Computed values

Cs2NiO2 (I4/mmm)
functional: r2SCAN+U with independent particles and r2SCAN+U's gap
Abbe number: 7.6
polarization anisotropy of the absorption onset: 0.06 eV
high-frequency dielectric constant ε_∞ in the independent-particle approximation: 3.50
absorption coefficient at 589 nm: 0.00 per μm
theoretical maximum solar cell efficiency for a film 50 nm thick: 2.4 %

Sr2Ti6O13 (C2/m), O 1s core level, reference: IrO2, in space group 136
functional: r2SCAN meta-GGA
initial-state CLS: -0.25 eV

Sr3GeO5 (P4/ncc), Ge interstitial (Ge_i)
functional: HSE06 hybrid DFT
ε(−1/−2) − E_v: 3.99 eV
E_c − ε(−1/−2): 0.63 eV

Y3AuZn3 (Imm2)
functional: r2SCAN meta-GGA
net magnetic moment μ: 0.11 μB/atom

ordered Hf0.5Zr0.5O2 (Pc), Sc–W complex (Sc_Hf–W_Hf), atomically ordered alloy
functional: PBE0
metastable ε(−2/−3) − E_v: 5.55 eV

Mg6Ga5Sn (Immm)
functional: r2SCAN meta-GGA
Ga-4s N(E_F) per eV per Ga atom: 0.088
Ga-4p N(E_F) per eV per Ga atom: 0.39
Sn-5s N(E_F) per eV per Sn atom: 0.071
Sn-5p N(E_F) per eV per Sn atom: 0.39

CeMoBO6 (P21/c)
functional: r2SCAN+U
B/G ratio: 2.37
P-wave velocity V_P: 5.32 km s⁻¹
transverse speed of sound: 2.76 km s⁻¹
average sound velocity: 3.09 km s⁻¹
θ_D: 395 K
theoretical minimum κ_L: 1.1 W/m-K

Zr4TlCdC2 (P-6m2)
functional: PET-MAD-S 1.6 (machine-learned potential)
C44: 31.86 GPa
Poisson's ratio (Voigt–Reuss–Hill average): 0.273
longitudinal sound velocity v_l (polycrystalline): 4.652 km s⁻¹
transverse acoustic velocity v_T in polycrystalline form: 2.599 km s⁻¹
θ_D from elastic constants: 325.7 K

BaPt2Al3 (Cmcm)
functional: r2SCAN meta-GGA
Pt–Al nearest-neighbor distance: 2.54 angstrom
Ba–Al nearest-neighbor distance: 3.42 angstrom

LaY5Sb6 (C2/m)
functional: r2SCAN+rVV10
bulk modulus K: 64 GPa

Fm-3m TiN(100) on P212121 Rb2S5(001)
functional: r2SCAN+rVV10
minimum interfacial distance: 2.44 angstrom
dipole-induced potential shift at the interface: -1.20 eV

Ca4Fe9O17(001) surface (C2), O-terminated, with Fe3O beneath
functional: r2SCAN meta-GGA
WF: 3.84 eV

pyrochlore Y2Mn2O7, calculated at 600 K
functional: r2SCAN+U
median mean free path of heat carriers: 16 nm
v_median of heat-carrying phonons: 4.1 km s⁻¹
κ-weighted median phonon relaxation time: 2.9 ps

AuCrF6 (R-3), calculated at 300 K
functional: r2SCAN+U
phonon thermal conductivity in the a direction inside one 100 nm grain: 5.0 W/m-K
intragrain lattice thermal conductivity along b for a grain size of 100 nm: 5.0 W/m-K
single-grain lattice thermal conductivity κ_l (c axis, 100 nm grain): 6.7 W/m-K

TlCuTe (P-6m2)
functional: r2SCAN+rVV10
free-carrier plasma frequency: 1.78 eV
Fermi velocity v_F (rms): 4.31 ×10⁵ m/s
λ × ρ_0: 76.7 ×10⁻¹⁶ Ω m²
lowest Drude plasma frequency: 1.36 eV
largest principal plasma frequency: 1.96 eV
ρλ along the most favorable axis: 59.0 ×10⁻¹⁶ Ω m²

CsAu(NH3) (C2/c)
functional: r2SCAN meta-GGA
B/G ratio: 2.43
P-wave velocity V_P: 2.05 km s⁻¹
transverse speed of sound: 1.06 km s⁻¹
average sound velocity: 1.18 km s⁻¹
θ_D: 134 K
theoretical minimum κ_L: 0.34 W/m-K

LaNiCuSn2 (P4/nmm)
functional: r2SCAN meta-GGA
unscreened free-electron (Drude) plasma energy: 4.75 eV
lowest principal unscreened plasma frequency: 3.96 eV
lowest volume plasmon energy E_p: 13.68 eV
solar absorptance of an opaque sample: 46 %
light transmittance τ_v of a 10 nm layer: 33 %
width of the hyperbolic region: 0.00 eV

SrYAu2Ga4 (Amm2)
functional: r2SCAN meta-GGA
average volume of strontium atoms by Bader partitioning: 17.1 Å³
average volume of yttrium atoms by Bader partitioning: 16.3 Å³
average volume of gold atoms by Bader partitioning: 25.9 Å³
average volume of gallium atoms by Bader partitioning: 18.8 Å³

Zr3Ni8Cu (R3m)
functional: r2SCAN meta-GGA
formation enthalpy: -0.39 eV/atom

kesterite Ag2ZnGeS4 (I-4), Ge on Zn's site, in the growth that favours it most
functional: r2SCAN with HSE06 band edges
remark: further charges may be stable
energy of formation for net charge +2 with the electron chemical potential at the VBM: -1.12 eV
energy of formation for net charge +1 with the electron chemical potential at the VBM: -0.09 eV
energy of formation for net charge 0 with the electron chemical potential at the VBM: 0.93 eV

Fm-3m KBr(110) on F-43m GaAs(110)
functional: r2SCAN+rVV10
work of interfacial separation: 0.239 J/m²
minimum interfacial distance: 2.56 angstrom
dipole-induced potential shift at the interface: -1.15 eV

AgInP2Se6 (P-31c), interstitial H, in the growth that favours it most
functional: r2SCAN+rVV10 with HSE06 band edges
energy of formation for net charge +1 with the electron chemical potential at the VBM: 0.68 eV
energy of formation for net charge -1 with the electron chemical potential at the VBM: 2.49 eV

Ni4Sn5Ge3 (P-43m)
functional: DFT (PBEsol)
remark: doubtful
average DOS within approximately ±0.4 eV of the Fermi level: 0.378 states/eV per atom

orthorhombic strontium zirconium oxide (Pnma), uniaxial [100] strain of +2.4%, laterally clamped
functional: rigid-ion Morse (force field)
total energy per atom referenced to zero strain: 6.620 meV per atom
uniaxial stress (+ tensile, − compressive): 6.201 GPa